Calculated properties

I41/amd CaCrO4(110) on P-3m1 La2O3(0001) by r2SCAN+rVV10 with HSE06 band edges → valence band offset ΔE<sub>v</sub> (positive if lower in La<sub>2</sub>O<sub>3</sub>) -1.73 eV, conduction band offset ΔE<sub>c</sub> (positive if lower in La<sub>2</sub>O<sub>3</sub>) -3.44 eV
monoclinic SrBi<sub>2</sub>O<sub>4</sub>(100) on cubic YNiSb(110) by r2SCAN+rVV10 with HSE06 band edges → valence band offset ΔE<sub>v</sub> (positive if lower in YNiSb) -2.86 eV, conduction band offset ΔE<sub>c</sub> (positive if lower in YNiSb) 0.270 eV
cubic BN(110) on cubic Na<sub>2</sub>S(110) by r2SCAN+rVV10 with HSE06 band edges → valence band offset ΔE<sub>v</sub> (positive if lower in Na<sub>2</sub>S) -0.455 eV, conduction band offset ΔE<sub>c</sub> (positive if lower in Na<sub>2</sub>S) 1.75 eV
cubic SrF<sub>2</sub>(111) on HfO<sub>2</sub>(100) (Pca2<sub>1</sub>) by r2SCAN+rVV10 with HSE06 band edges → valence band offset ΔE<sub>v</sub> (positive if lower in HfO<sub>2</sub>) -2.32 eV, conduction band offset ΔE<sub>c</sub> (positive if lower in HfO<sub>2</sub>) 0.713 eV
trigonal MgI<sub>2</sub>(01-11) on tetragonal MnF<sub>2</sub>(100) by r2SCAN+rVV10 with HSE06 band edges → valence band offset ΔE<sub>v</sub> (positive if lower in MnF<sub>2</sub>) 0.63 eV, conduction band offset ΔE<sub>c</sub> (positive if lower in MnF<sub>2</sub>) -0.05 eV
Pnma CaTiO3(100) on Fd-3m Ca2Ta2O7(110) by r2SCAN+rVV10 with HSE06 band edges → valence band offset ΔE<sub>v</sub> (positive if lower in Ca<sub>2</sub>Ta<sub>2</sub>O<sub>7</sub>) -1.31 eV, conduction band offset ΔE<sub>c</sub> (positive if lower in Ca<sub>2</sub>Ta<sub>2</sub>O<sub>7</sub>) -1.09 eV
cubic GaP(110) on tetragonal AlGaAs<sub>2</sub>(112) [zincblende (110)], fit 2 by r2SCAN+rVV10 (remark: not checked against measurements) → valence band offset ΔE<sub>v</sub> (positive if lower in AlGaAs<sub>2</sub>) -0.27 eV, conduction band offset ΔE<sub>c</sub> (positive if lower in AlGaAs<sub>2</sub>) 0.13 eV
hexagonal MoTe<sub>2</sub>(0001) on trigonal La<sub>2</sub>O<sub>2</sub>Se(0001) by r2SCAN+rVV10 with HSE06 band edges → valence band offset ΔE<sub>v</sub> (positive if lower in La<sub>2</sub>O<sub>2</sub>Se) -0.18 eV, conduction band offset ΔE<sub>c</sub> (positive if lower in La<sub>2</sub>O<sub>2</sub>Se) -2.23 eV